1. B2 InRh: r2SCAN reflectance (450 nm) 43 %, reflectance (550 nm) 48 %, reflectance (633 nm) 52 %, reflectance (650 nm) 51 %